When monoclinic CdP4 [P2_1/c] is calculated with PBEsol, the unit-cell volume (10 atoms) is 200.6 Å³ and the volume per atom is 20.06 Å³.
When tetragonal BaVN2 [P4/nmm] is calculated with HSE06, the unit cell volume is 120.5 Å³ and the number of formula units Z is 2.
We ran LDA on tetragonal Li6S2Se [I4/mmm] and found that its unit cell volume (18 atoms) is 281.0 Å³ and its volume per atom is 15.61 Å³.
When triclinic Au4Se4Br3Cl [P1] is calculated with HSE06+D3(BJ), the volume of the unit cell is 314.4 Å³, the number of atoms in the cell is 12 and the volume per atom is 26.20 Å³.